Simulation summary

HSE06 gives BaNiFe10TcO19 (P63mc) a computed minimum direct band gap of 2.49 eV.

HSE06 gives AcHO (P4/nmm) a computed minimum direct band gap of 4.32 eV.

HSE06 gives Rb<sub>3</sub>Ge<sub>2</sub>Cl<sub>7</sub> (I4/mmm) a computed minimum direct band gap of 1.72 eV and a computed electronic band gap E<sub>g</sub> with SOC included of 1.65 eV.

HSE06 gives the scandium molybdenum bromide Sc<sub>7</sub>MoBr<sub>12</sub> (R-3) a computed minimum direct band gap of 0.42 eV.

HSE06 predicts that the radium strontium vanadium oxide Ra<sub>2</sub>SrV<sub>2</sub>O<sub>8</sub> (R3m) has a computed minimum direct band gap of 5.36 eV, a computed electronic band gap E<sub>g</sub> with SOC included of 5.29 eV and a computed direct band gap with SOC of 5.33 eV.

HSE06 predicts that the cesium technetium iodide Cs<sub>2</sub>TcI<sub>6</sub> (Fm-3m) has a computed minimum direct band gap of 1.80 eV.

HSE06+D3 gives B3 beryllium sulfide a computed minimum direct band gap of 6.85 eV, a ρ of 2.47 g cm⁻³ and an E<sub>hull</sub> (compound itself excluded from the hull) of -1215 meV per atom. Experiment gives BeS (F-43m) a density of 2.36 g/cm³ (ZnS type).

HSE06 predicts that tetragonal AlCrSbO6 (P42nm) has a computed minimum direct band gap of 2.34 eV, a ρ of 5.56 g cm⁻³ and an E<sub>hull</sub> (compound itself excluded from the hull) of 38 meV per atom.

r2SCAN gives the scandium americium oxide ScAm<sub>3</sub>O<sub>6</sub> (R-3) a computed minimum direct band gap of 0.23 eV and a computed electronic band gap E<sub>g</sub> with SOC included of 0.00 eV.

HSE06 gives the calcium erbium uranium oxide Ca<sub>2</sub>ErUO<sub>6</sub> (R3) (remark: 4f levels left out) a computed minimum direct band gap of 4.06 eV.

HSE06 predicts that C<sub>6</sub>H<sub>5</sub>Ag<sub>2</sub>BrO<sub>5</sub>S (P2<sub>1</sub>/c) has a computed minimum direct band gap of 3.54 eV and a computed electronic band gap E<sub>g</sub> with SOC included of 3.54 eV.

HSE06 gives Ba<sub>2</sub>AgO<sub>2</sub>F (R-3m) a computed minimum direct band gap of 4.13 eV and a computed electronic band gap E<sub>g</sub> with SOC included of 4.07 eV.